zinc blende cadmium selenide (F-43m)
functional: PBE+D3
calculated electronic band gap: 0.57 eV
observed: band gap = 1.7 eV (zincblende, 300 K)

LiIrF4 (P2_12_12)
functional: r²SCAN+U
calculated electronic band gap: 2.08 eV

Na3ScZrSe5 (Cm)
functional: HSE06
calculated electronic band gap: 1.46 eV

CsYO2 (P6_3/mmc)
functional: HSE06
calculated electronic band gap: 4.22 eV

Zr2Pt3S2Se8 (P-3m1), +3.6% uniaxial strain along [11-20], other dimensions held
functional: optB88-vdW
calculated electronic band gap: 0.00 eV

Cs2GeP2O7 (Pba2)
functional: r2SCAN
calculated electronic band gap: 4.45 eV

Ti3Ag5 (P4/mmm)
functional: PBEsol
calculated electronic band gap: 0.00 eV

zinc blende SiGe
functional: PBE0
calculated electronic band gap: 1.75 eV
observed: Si0.5Ge0.5 (alloy, amorphous): optical gap = 1.45 eV (film, hydrogenated a-Si,Ge:H, about 50 at.% Ge, glow discharge, Tauc plot)

CuMnF4 (I4/mcm)
functional: HSE06
calculated electronic band gap: 3.96 eV

NaNbS2 (P6_3/mmc)
functional: PBE0@PBE
calculated electronic band gap: 1.65 eV

chalcopyrite silver aluminum telluride
functional: HSE06
calculated electronic band gap: 2.07 eV
observed: band gap = 2.35 eV (chalcopyrite)

L12 scandium trialuminide, (110) biaxial strain, ε = -3%
functional: LDA
calculated electronic band gap: 0.00 eV